{"compound": "Sc3Fe2RuGa9", "space_group": "P4/mmm", "method": "r²SCAN", "unit-cell volume [Å³]": 235.5, "number of formula units Z": 1}
{"compound": "tetragonal KAg2PTe4", "space_group": "I-42m", "method": "PBEsol", "unit-cell volume (16 atoms) [Å³]": 500.9}
{"compound": "monoclinic BaNd2Ti3O10", "space_group": "P21/m", "method": "revPBE", "unit-cell volume (Z = 4) [Å³]": 875.5}
{"compound": "tetragonal SrAu5Si2Bi", "space_group": "P4/mmm", "method": "r²SCAN", "unit-cell volume [Å³]": 214.6, "number of formula units Z": 1, "volume per atom [Å³]": 23.84}
{"compound": "trigonal InGaAlP3", "space_group": "P3m1", "method": "PBEsol", "unit-cell volume (Z = 1) [Å³]": 131.5}
{"compound": "Cd2Zn4S3Te3", "space_group": "Cm", "method": "MACE-MPA-0 (machine-learned potential)", "unit-cell volume (24 atoms) [Å³]": 640.3, "volume per atom [Å³]": 26.68}
{"compound": "Hf3NbN4", "space_group": "Pm-3m", "method": "RPBE", "unit-cell volume [Å³]": 93.54, "number of formula units Z": 1, "volume per atom [Å³]": 11.69}
{"compound": "rock-salt BaS", "method": "r²SCAN", "unit-cell volume [Å³]": 265.3, "number of atoms in the cell": 8}
{"compound": "trigonal CoNi2Si6", "space_group": "P-3m1", "method": "LDA", "unit-cell volume [Å³]": 111.5, "number of formula units Z": 1}
{"compound": "trigonal LiPt2Au9", "space_group": "P-3m1", "method": "LDA", "unit-cell volume (Z = 1) [Å³]": 190.7, "volume per atom [Å³]": 15.89}
{"compound": "La12Zn5Sn", "space_group": "Immm", "method": "r²SCAN", "unit-cell volume (Z = 2) [Å³]": 1123, "volume per atom [Å³]": 31.19}
{"compound": "trigonal HgZn2O3", "space_group": "P3m1", "method": "LDA", "unit-cell volume (6 atoms) [Å³]": 77.78}
{"compound": "Cu3SiO5", "space_group": "Cmmm", "method": "r²SCAN", "unit-cell volume (Z = 4) [Å³]": 428.8}
{"compound": "orthorhombic InAl5Sb6", "space_group": "C222", "method": "PET-OMAD-S (machine-learned potential)", "unit-cell volume (24 atoms) [Å³]": 718.3, "volume per atom [Å³]": 29.93}
{"compound": "CrCoP", "space_group": "Pmn21", "method": "PBE", "unit-cell volume (Z = 4) [Å³]": 134.5}
{"compound": "Ta2O5", "space_group": "Pbam", "method": "PBEsol", "unit-cell volume [Å³]": 243.6, "number of atoms in the cell": 14}
{"compound": "Tl(SO4)F", "space_group": "C2/c", "method": "r2SCAN+rVV10", "unit-cell volume [Å³]": 390.6, "number of atoms in the cell": 28}
{"compound": "LiAs5O12", "space_group": "P21/m", "method": "HSE06", "unit-cell volume (72 atoms) [Å³]": 795.6, "volume per atom [Å³]": 11.05}
{"compound": "monoclinic Sc2Au2O3Se3", "space_group": "C2", "method": "PBEsol", "unit-cell volume [Å³]": 351.9, "number of formula units Z": 2}
{"compound": "cubic Nd3Ni6Ga2", "space_group": "Im-3m", "method": "PBE", "unit-cell volume [Å³]": 739.6, "number of formula units Z": 4, "volume per atom [Å³]": 16.81}
{"compound": "monoclinic Ag2Cu4Ta2TeSe7", "space_group": "Pm", "method": "r2SCAN+rVV10", "unit-cell volume [Å³]": 391.4, "number of formula units Z": 1}
{"compound": "SrSnGeO5", "space_group": "C2/c", "method": "HSE06", "unit-cell volume (32 atoms) [Å³]": 433.9}
{"compound": "tetragonal YLuCu4O8", "space_group": "I-4", "method": "r²SCAN", "unit-cell volume [Å³]": 300.0, "number of formula units Z": 2}
{"compound": "orthorhombic Ba2SrHfTi2O9", "space_group": "Cmmm", "method": "r²SCAN", "unit-cell volume (Z = 2) [Å³]": 393.0}